First-principles data

- Sc3Cu4Ga4 (space group Immm): r2SCAN reflectance (450 nm) 51 %, reflectance (550 nm) 52 %, reflectance (633 nm) 54 %, reflectance (650 nm) 54 %
- tetragonal InRu₅Hf₄ (space group No. 123): r2SCAN reflectance (450 nm) 48 %, reflectance (550 nm) 48 %, reflectance (633 nm) 50 %, reflectance (650 nm) 50 %
- orthorhombic Pd₃HfMg₂ (space group No. 65): r2SCAN reflectance (450 nm) 39 %, reflectance (550 nm) 50 %, reflectance (633 nm) 60 %, reflectance (650 nm) 63 %
- monoclinic Ga₂AuMg₈ (space group No. 12): r2SCAN reflectance (450 nm) 77 %, reflectance (550 nm) 76 %, reflectance (633 nm) 73 %, reflectance (650 nm) 73 %
- orthorhombic Ga₉Pd₂Mg₃ (space group No. 71): r2SCAN reflectance (450 nm) 68 %, reflectance (550 nm) 66 %, reflectance (633 nm) 68 %, reflectance (650 nm) 69 %
- tetragonal ZnRuW (space group No. 129): r2SCAN reflectance (450 nm) 61 %, reflectance (550 nm) 56 %, reflectance (633 nm) 54 %, reflectance (650 nm) 55 %
- TiIrP (space group P21/m): r2SCAN reflectance (450 nm) 50 %, reflectance (550 nm) 53 %, reflectance (633 nm) 54 %, reflectance (650 nm) 54 %
- orthorhombic Os₄CaSi₂ (space group No. 65): r2SCAN reflectance (450 nm) 58 %, reflectance (550 nm) 52 %, reflectance (633 nm) 53 %, reflectance (650 nm) 53 %
- orthorhombic Y₄C₂F (space group No. 74): r2SCAN reflectance (450 nm) 28 %, reflectance (550 nm) 30 %, reflectance (633 nm) 31 %, reflectance (650 nm) 32 %
- rhombohedral YbUB₂O₆ (space group No. 148): r2SCAN+U reflectance (450 nm) 11 %, reflectance (550 nm) 11 %, reflectance (633 nm) 10 %, reflectance (650 nm) 10 %
- orthorhombic CuCaSrGe₂Si (space group No. 69): r2SCAN reflectance (450 nm) 47 %, reflectance (550 nm) 44 %, reflectance (633 nm) 42 %, reflectance (650 nm) 41 %
- orthorhombic SnZn₅Sr₂ (space group No. 63): r2SCAN reflectance (450 nm) 51 %, reflectance (550 nm) 61 %, reflectance (633 nm) 58 %, reflectance (650 nm) 57 %
- orthorhombic Zn₂Ag₉La₃ (space group No. 71): r2SCAN reflectance (450 nm) 58 %, reflectance (550 nm) 65 %, reflectance (633 nm) 66 %, reflectance (650 nm) 67 %
- tetragonal PtV₂Ge (space group No. 123): r2SCAN reflectance (450 nm) 48 %, reflectance (550 nm) 51 %, reflectance (633 nm) 53 %, reflectance (650 nm) 53 %
- hexagonal PuSi₂ (space group No. 191): r2SCAN reflectance (450 nm) 56 %, reflectance (550 nm) 57 %, reflectance (633 nm) 60 %, reflectance (650 nm) 60 %
- MgNiRhGa (space group F-43m): r2SCAN reflectance (450 nm) 48 %, reflectance (550 nm) 53 %, reflectance (633 nm) 53 %, reflectance (650 nm) 53 %
- tetragonal GaZn₂AuBa (space group No. 107): r2SCAN reflectance (450 nm) 64 %, reflectance (550 nm) 67 %, reflectance (633 nm) 65 %, reflectance (650 nm) 64 %
- tetragonal Sn₂Zr₃ (space group No. 127): r2SCAN reflectance (450 nm) 45 %, reflectance (550 nm) 45 %, reflectance (633 nm) 50 %, reflectance (650 nm) 49 %
- orthorhombic CuPd₃ (space group No. 44): r2SCAN reflectance (450 nm) 60 %, reflectance (550 nm) 65 %, reflectance (633 nm) 64 %, reflectance (650 nm) 64 %
- hexagonal Nb₄C₂SbP (space group No. 187): r2SCAN reflectance (450 nm) 52 %, reflectance (550 nm) 58 %, reflectance (633 nm) 54 %, reflectance (650 nm) 54 %
- trigonal Pd₂MgThGe₂ (space group No. 164): r2SCAN reflectance (450 nm) 42 %, reflectance (550 nm) 44 %, reflectance (633 nm) 40 %, reflectance (650 nm) 40 %
- tetragonal AgPdNi (space group No. 129): r2SCAN reflectance (450 nm) 61 %, reflectance (550 nm) 64 %, reflectance (633 nm) 65 %, reflectance (650 nm) 66 %
- tetragonal InRhMg₂ (space group No. 123): r2SCAN reflectance (450 nm) 56 %, reflectance (550 nm) 67 %, reflectance (633 nm) 71 %, reflectance (650 nm) 71 %
- monoclinic Ru₃Sr₂B₅ (space group No. 5): r2SCAN reflectance (450 nm) 41 %, reflectance (550 nm) 42 %, reflectance (633 nm) 39 %, reflectance (650 nm) 40 %
- La3Pt2AuIn3 (space group P-62m): r2SCAN reflectance (450 nm) 48 %, reflectance (550 nm) 53 %, reflectance (633 nm) 58 %, reflectance (650 nm) 60 %
- ScPdAgIn (space group F-43m): r2SCAN reflectance (450 nm) 32 %, reflectance (550 nm) 39 %, reflectance (633 nm) 55 %, reflectance (650 nm) 59 %
- tetragonal RhCo₂Ti₃ (space group No. 123): r2SCAN reflectance (450 nm) 51 %, reflectance (550 nm) 49 %, reflectance (633 nm) 46 %, reflectance (650 nm) 46 %
- MgPd2Zn3 (space group C2/m): r2SCAN reflectance (450 nm) 55 %, reflectance (550 nm) 67 %, reflectance (633 nm) 73 %, reflectance (650 nm) 74 %
- tetragonal Al₂Ag₂Ca (space group No. 139): r2SCAN reflectance (450 nm) 55 %, reflectance (550 nm) 69 %, reflectance (633 nm) 67 %, reflectance (650 nm) 65 %
- ZrTiCSb (space group P-6m2): r2SCAN reflectance (450 nm) 40 %, reflectance (550 nm) 54 %, reflectance (633 nm) 55 %, reflectance (650 nm) 55 %
- orthorhombic Ga₂NiDy (space group No. 63): r2SCAN reflectance (450 nm) 46 %, reflectance (550 nm) 51 %, reflectance (633 nm) 61 %, reflectance (650 nm) 62 %
- orthorhombic Al₃Ru₄Ge (space group No. 47): r2SCAN reflectance (450 nm) 40 %, reflectance (550 nm) 28 %, reflectance (633 nm) 23 %, reflectance (650 nm) 27 %